Simulation summary

FeGeF₆ (R-3, rhombohedral) by r²SCAN+rVV10 -> cell volume (hexagonal axes) 279.8 Å³, number of formula units Z 3, volume per atom 11.66 Å³
NaRuF₆ (sodium ruthenium fluoride) (R-3, rhombohedral) by BLYP -> volume of the conventional unit cell (hexagonal axes) 346.2 Å³, number of formula units Z 3
Y2TlN (P63/mmc) by r²SCAN -> unit cell volume (8 atoms) 169.9 Å³, volume per atom 21.24 Å³
CsN₃ (cesium nitride) (R-3m, rhombohedral) by r²SCAN+rVV10 -> volume of the conventional unit cell (hexagonal axes, Z = 3) 323.0 Å³
Al₆SbP₂As₃ (P31m, trigonal) by PBEsol -> cell volume V 274.9 Å³, number of formula units Z 1, volume per atom 22.91 Å³
Lu3SbF12 (R3) by r²SCAN -> unit cell volume (hexagonal axes) 878.4 Å³, number of atoms in the cell 48
MgZrAg (P4/nmm) by PBEsol -> unit cell volume 119.6 Å³, number of atoms in the cell 6
MgAg5 (P-62m) by r²SCAN+D3(BJ) -> conventional cell volume (6 atoms) 101.8 Å³, volume per atom 16.97 Å³